Within r2SCAN+U and HSE06, MnIn₂GaO₆ (P1) (remark: signs depend on the cell's orientation) is found to have an e11 of -0.33 C/m2, an e12 of 0.15 C/m2, an e13 of -0.24 C/m2, an e14 of 0.07 C/m2, an e15 of -0.26 C/m2 and an e16 of -0.11 C/m2.
Conduction-band electrons in CsPO₂F₂ (Pnma) was studied in r2SCAN + spin-orbit coupling, where its Seebeck coefficient at 600 K and a carrier concentration of 1e+18 cm⁻³ equals -500 μV/K, its Seebeck coefficient at 600 K and a carrier concentration of 1e+19 cm⁻³ equals -304 μV/K and its Seebeck coefficient at 600 K and a carrier concentration of 1e+20 cm⁻³ equals -128 μV/K.
USn₂S₅ (C2/c) was studied in r2SCAN+rVV10, where its S 3p orbital occupancy per atom equals 4.4 and its S 3p-band center vs. VBM (occupied states) equals -2.76 eV.
LaNi₂(110) on top of trigonal GeO₂(101̄1) was studied in r2SCAN+rVV10 (remark: this method failed a lab check: work of separation), where its W_sep equals 3.18 J/m².
SrN₆(010) surface (Fddd) (d_slab = 14.4 Å) was studied in HSE06, where its calculated lowest direct bandgap equals 4.887 eV.
Within MACE-MPA-0 (machine-learned potential), La₄Mg₃Ga (R3̄m) (+1.5% [11̄00] uniaxial strain) (remark: without LO-TO splitting) is found to have a top zone-centre optical mode of 196 cm-1.
Within r2SCAN, Ba₃SrHf₂Re₂O₁₂ (Pn3̄m) is found to have a ρ of 8.59 g/cc, an energy relative to the most stable decomposition products of 33 meV/atom and an atomisation energy per atom of 6.47 eV/atom.
Within r2SCAN+rVV10, Pb2InUS6 (R3) is found to have a formation energy from the elements of -0.96 eV/atom.
KNa₂GdBr₆ (R3) was studied in r2SCAN+rVV10, where its energy above the convex hull equals 33 meV/atom, its atomisation energy per atom equals 3.59 eV/atom and its ρ equals 3.70 g/cc.
Ta₄Nb₂W₃ (I4/mmm) was studied in r2SCAN, where its ρ equals 15.69 g/cc, its energy relative to the most stable decomposition products equals 11 meV/atom, its atomisation energy per atom equals 7.68 eV/atom and its density of states at the Fermi level equals 0.96 per eV per atom.
BaGeB₂S₆ (P1) was studied in r2SCAN, where its first moment of the normalized barium partial phonon density of states equals 72 cm-1, its first moment of the normalized germanium partial phonon density of states equals 215 cm-1, its first moment of the normalized boron partial phonon density of states equals 572 cm-1 and its first moment of the normalized sulfur partial phonon density of states equals 277 cm-1.
Within r2SCAN, AuCrGeSe3 (Cmcm) (remark: without LO-TO splitting) is found to have a top zone-centre optical mode of 271 cm-1.
Within r2SCAN+rVV10, P-3m1 SrMg2As2(10-11) on P63mc CdS(10-10) is found to have a W_sep of 0.710 J/m², a shortest interatomic distance across the interface of 2.47 angstrom and an interface dipole of -1.63 eV.
MgSnTe2 (P3m1) (at 300 K) was studied in r2SCAN+rVV10, where its frequency below which phonons contribute 50% of κL equals 31 cm-1 and its frequency below which phonons contribute 90% of κL equals 63 cm-1.
Ag₂ZnAlTe₄ (Ama2) was studied in HSE06, where its calculated band gap equals 0.00 eV.
Within r2SCAN, Ag₅PS₄Br₂ (Amm2) is found to have an energy above the convex hull of 0.0 meV/atom, an atomisation energy per atom of 3.02 eV/atom and a ρ of 5.27 g/cc.